Simulation summary

Pb2Sn2STe3 (C2/m)
functional: PBEsol
unit cell volume: 483.7 Å³
number of atoms in the cell: 16